DFT results

Hf3Pt2Ag3 in P-62m, no. 189
functional: r2SCAN+rVV10
remark: doubtful: it includes the strain energy of another functional's geometry
E_form: -0.57 eV atom⁻¹

Hf3SnS5Te3 in P3m1, no. 156
functional: optB88-vdW
E_form: -1.20 eV atom⁻¹

Fe5Al3 in Cmmm
functional: PBEsol
E_form: -0.28 eV atom⁻¹

elpasolite Cs2LiUCl6
functional: r2SCAN+U
E_form: -2.27 eV atom⁻¹

Cd2Hg8S5Se5 in Cm
functional: r2SCAN
E_form: -0.34 eV atom⁻¹

ordered WTe0.5Se1.5 in P3m1, no. 156
functional: r2SCAN+rVV10
E_form: -0.46 eV atom⁻¹

Cs2LiIrO6 in Fm-3m, no. 225
functional: r2SCAN
E_form: -1.09 eV atom⁻¹

BaYGe2 in Cmcm, no. 63
functional: WC
remark: doubtful: it includes the strain energy of another functional's geometry
E_form: -0.80 eV atom⁻¹

ZrV3N4 in I4/mmm
functional: HSE06
remark: doubtful: it includes the strain energy of another functional's geometry
E_form: -1.11 eV atom⁻¹

ordered Cs0.5K0.5H in R3m, no. 160
functional: RPA@r2SCAN
E_form: -0.25 eV atom⁻¹

Nb5Si in Cmmm
functional: r2SCAN
E_form: -0.22 eV atom⁻¹

Ga3Al11 in Immm, no. 71
functional: r2SCAN
E_form: 0.14 eV atom⁻¹

KRbRuO2Cl4 in I-4m2
functional: MACE-MPA-0 (machine-learned potential)
E_form: -1.30 eV atom⁻¹

Zn3Sb2 in R-3c, no. 167
functional: PBEsol
E_form: 0.07 eV atom⁻¹
measured: Zn3Sb2 (phase not stated): formation enthalpy = -30.5 kJ/mol (298 K)

Sr4BiMoH4 in Cmmm, no. 65
functional: BEEF-vdW
E_form: -0.20 eV atom⁻¹

RbCoCrF6 in C2/m, no. 12
functional: r2SCAN+U
E_form: -2.86 eV atom⁻¹

InWN2 in P-6m2, no. 187
functional: rev-vdW-DF2
E_form: -0.30 eV atom⁻¹

Fr2NaPbF6 in Fm-3m, no. 225
functional: r2SCAN
E_form: -2.69 eV atom⁻¹

PdPt6Sn4 in P3m1, no. 156
functional: GAM
remark: doubtful: it includes the strain energy of another functional's geometry
E_form: -0.45 eV atom⁻¹

RuTi3CN in Amm2, no. 38
functional: PET-MAD-S 1.6 (machine-learned potential)
E_form: -0.83 eV atom⁻¹

Ag3As in Pm-3m
functional: r2SCAN
E_form: 0.10 eV atom⁻¹

BaGe(BO3)2 in R-3, no. 148
functional: r2SCAN+rVV10
E_form: -2.62 eV atom⁻¹

Cu2ZnSiTe4 in Pmn2_1, no. 31
functional: r2SCAN+rVV10
E_form: -0.20 eV atom⁻¹

ordered GaAs0.4P0.6 in I-4m2, no. 119
functional: r2SCAN-L
remark: doubtful: it includes the strain energy of another functional's geometry
E_form: -0.46 eV atom⁻¹